First-principles data

Task: estimate the BEEF-vdW result for Mg2Zr3 (#164).
Answer: unit cell volume 117.0 Å³ and number of formula units Z 1